Simulation summary

CrTiO2N (Cc); DFT-r2SCAN; atomic volume: 10.0 Å³ per atom
zirconium ruthenium antimonide Zr6RuSb2 (P-62m); DFT-r2SCAN; ΔHf: -0.66 eV/atom
YNiCu2Zn (Imm2); DFT-r2SCAN (remark: metallic, and in good metals electrons carry most of the heat); B/G ratio: 3.91; longitudinal speed of sound: 4.52 km s⁻¹; shear sound velocity: 1.97 km s⁻¹; average sound velocity: 2.23 km s⁻¹; Debye temperature (ΘD): 265 K; minimal lattice thermal conductivity (k_min): 0.75 W/(m K)
cesium mercury titanium sulfide Cs2HgTiS4 (Fddd); r2SCAN+rVV10; ΔHf: -1.29 eV/atom
niobium sulfide Nb2S9 (P-1), H_i; r2SCAN+rVV10 with HSE06 band edges; (+/0) CTL above the VBM: 0.31 eV; donor ionization energy (+/0): 1.73 eV; acceptor ionization energy (0/-): 0.70 eV; (0/-) CTL below the CBM: 1.34 eV
intermetallic Y5RuPt2 (Pbam); DFT-r2SCAN; yttrium 4d density of states at the Fermi energy per eV per yttrium atom: 0.65; ruthenium 4d density of states at the Fermi energy per eV per ruthenium atom: 0.11; platinum 5d density of states at the Fermi energy per eV per platinum atom: 0.11
SnPtS3Te (P3m1); rev-vdW-DF2; atomic volume: 22.9 Å³ per atom
ordered Ga0.5Al0.5Sb0.5As0.5 (R3m), n-type carriers; HSE06 with spin–orbit coupling; maximum PF/τ at 300 K: 0.80 ×10¹⁰ W/(m K² s); maximum PF/τ at 600 K: 2.8 ×10¹⁰ W/(m K² s); maximum PF/τ at 900 K: 6.3 ×10¹⁰ W/(m K² s)
cesium osmium oxide Cs2OsO4 (I-42m); DFT-PBEsol (remark: doubtful: two programs disagree under PBEsol); effective mass of electrons: 2.99 mₑ
B1 La1 Se3 (Pna2_1); DFT-HSE06; electronic contribution to the dielectric constant: 6.59; index of refraction: 2.57; optical anisotropy Δn: 0.124; reflectivity below the band gap: 0.193; electronic polarizability volume: 18.9 Å³ per formula unit
potassium sodium uranium chloride K2NaUCl6 (P2_1/c); r2SCAN+U; μ0M: 0.12 T
intermetallic Cu4Zn5 (I4/mmm); DFT-r2SCAN; width of the hyperbolic frequency range: 0.00 eV; average interband dielectric loss factor ε″ over the 800–2500 nm band: 6.8
barium tin sulfide BaSnS2 (Pmn2_1); r2SCAN+rVV10 shifted to the HSE06 gap; theoretical excess of the optical onset over the energy gap: 0.01 eV; direct absorption edge (α = 10 μm⁻¹): 2.39 eV; direct contribution to the absorption coefficient at 589 nm: 6.3 per μm; photovoltaic efficiency limit of a 0.5 μm film from direct optical transitions: 32.8 %
Rb1 S2 Se1 Sn1 (P-1); r2SCAN+rVV10; E above hull: 5 meV atom⁻¹; E_coh: 3.46 eV/atom; mass density: 3.99 g/cm3; E_form (SOC): -0.825 eV/atom
γ′-Ni3Ga, (111)-oriented surface, top layer Ni3Ga, then Ni3Ga; DFT-r2SCAN; specific surface energy: 1.82 J/m2
Ba3Ag4Al7 (C2/m); DFT-r2SCAN; barium 5d density of states at the Fermi energy per eV per barium atom: 0.57; silver 4d density of states at the Fermi energy per eV per silver atom: 0.050; aluminum 3p density of states at the Fermi energy per eV per aluminum atom: 0.37